According to LDA, F₆InY (R3̄) (remark: doubtful: it relaxed to a cell whose proportions differ from the given one's by over 8%) has a C13 of 47.10 GPa, a C33 of 93.87 GPa, a C44 of 31.52 GPa, a Voigt-Reuss-Hill Poisson ratio ν_VRH of 0.348, a longitudinal acoustic velocity (polycrystalline average) of 3.994 km s⁻¹ and a vt (polycrystal) of 1.928 km s⁻¹.